Simulation summary

Within DFT-PBEsol, Li2GeSO2 (Cc) is found to have a harmonic mean of the directional hole effective masses of 1.365 m₀ and a mixing enthalpy with respect to Imm2 Li2GeO3 and Imm2 Li2GeS3 of 98.66 meV/atom.
Within OFR2, As5GaY4 (Imm2, #44) (remark: doubtful) is found to have a harmonic mean of the directional hole effective masses of 1.056 m₀.
Within LAK, Al2BaO6Zr (P4/mmm, #123) is found to have a harmonic mean of the directional hole effective masses of 1.965 m₀.
ordered Cd0.5Zn0.5S0.25Se0.75 (Amm2, #38) was studied in DFT (LDA), where its harmonic mean of the directional hole effective masses equals 0.162 m₀.
Within DFT-r2SCAN, AlGaS3 (R32, #155) is found to have a harmonic mean of the directional hole effective masses of 0.624 m₀, a shear modulus (VRH average) of 46.69 GPa, an aggregate Young's modulus Y (VRH) of 121.6 GPa, an elastic modulus C11 of 178.7 GPa and an elastic modulus C12 of 79.64 GPa.
Within TASK, AgZnAsO4 (I-4) (remark: doubtful) is found to have a harmonic mean of the directional hole effective masses of 2.319 m₀.
CdMg5Se3Te3 (Pmm2, #25) was studied in DFT-r2SCAN (remark: doubtful: the gap is so narrow that the bands may be inverted), where its harmonic mean of the directional hole effective masses equals 0.360 m₀.
Within AM05, Ag4Ge2S4TeSe (Cm) (+2% biaxial strain in the (001) plane, other dimensions held) is found to have a harmonic mean of the directional hole effective masses of 0.188 m₀.
rocksaline MgMoN2 (+1.5% biaxial strain in the (0001) plane) was studied in DFT-r2SCAN, where its harmonic mean of the directional hole effective masses equals 0.394 m₀.
Within DFT-PBEsol, CNNaO (R3m, #160) is found to have a harmonic mean of the directional hole effective masses of 2.446 m₀.
Within r2SCAN+D3(BJ), MgS4Sc2 (R-3m, #166) is found to have a harmonic mean of the directional hole effective masses of 1.758 m₀, a shear modulus (VRH average) of 10.89 GPa, an aggregate Young's modulus Y (VRH) of 29.97 GPa, an elastic modulus C11 of 75.37 GPa and an elastic modulus C12 of 40.89 GPa.
Within DFT-r2SCAN, CaNaNbO6Pb (F-43m, #216) (on the lattice of NaSrPbNbO6) (remark: doubtful) is found to have a harmonic mean of the directional hole effective masses of 1.496 m₀.
Within rev-vdW-DF2, Bi2Ge2S2Te3 (R3m, #160) (+1.6% biaxial strain in the (0001) plane, other dimensions held) is found to have a harmonic mean of the directional hole effective masses of 0.504 m₀, a strain energy per atom of 4.022 meV/atom and a half-trace of the in-plane stress tensor (compression negative) of 1.454 GPa.
Within DFT-PBEsol, Ge2N8PbSi3 (Pm, #6) (remark: doubtful) is found to have a harmonic mean of the directional hole effective masses of 1.922 m₀.
Within rVV10, GaLiSSe (Cm, #8) is found to have a harmonic mean of the directional hole effective masses of 0.560 m₀.
ordered Rb0.5K0.5AuC2 (I4/mmm, #139) was studied in PBEsol+D3(BJ), where its harmonic mean of the directional hole effective masses equals 0.729 m₀.
Ga11Ge6O30Sc (P1, #1) was studied in DFT-PBEsol (remark: doubtful: the cell isn't fully relaxed), where its harmonic mean of the directional hole effective masses equals 2.205 m₀, its shear modulus (VRH average) equals 61.31 GPa, its aggregate Young's modulus Y (VRH) equals 163.3 GPa, its Γ-point frequency of the computational cell's topmost phonon branch equals 849.7 cm-1, its mixing enthalpy with respect to C2/c Sc2GeO5 and C2/c Ga2GeO5 equals 7.279 meV/atom and its Poisson's ratio (Voigt–Reuss–Hill average) equals 0.332.
Within DFT-HSE06, H2Sr2Te (C2/m, #12) (remark: doubtful) is found to have a harmonic mean of the directional hole effective masses of 0.631 m₀.
Within vdW-DF2, ordered MgS0.6Se0.4 (Cm, #8) (remark: doubtful) is found to have a harmonic mean of the directional hole effective masses of 1.022 m₀.
Within TASK, DyNi2O6 (P-31m, #162) is found to have a harmonic mean of the directional hole effective masses of 2.170 m₀ and a largest local magnetic moment (spin contribution) of 5.094 Bohr magnetons.
Within DFT-PBEsol, LiNbO3-type MgO3Ti (R3c, #161) (+2% biaxial strain in the (0001) plane, other dimensions held) is found to have a harmonic mean of the directional hole effective masses of 2.109 m₀, a strain energy per atom of 10.75 meV/atom and a half-trace of the in-plane stress tensor (compression negative) of 8.096 GPa.